Simulation summary

According to r2SCAN with HSE06 band edges, Nb vacancy in fergusonite LaNbO4 in C2/c has a zero phonon line (electron capture at charge -1) of 2.80 eV, a relaxation energy (electron capture at charge -1) of 1.29 eV, a mean phonon energy (electron capture at charge -1) of 100 meV, a classical barrier to nonradiative capture (electron capture at charge -1) of 0.44 eV, an emission peak if radiative (electron capture at charge -1) of 1.51 eV and an emission width at 300 K (electron capture at charge -1) of 0.87 eV.

According to r2SCAN+rVV10, tetragonal Ta₂B(001) on top of cubic NiO(100) has a shortest distance across of 2.11 Å and an interface dipole of 1.54 eV.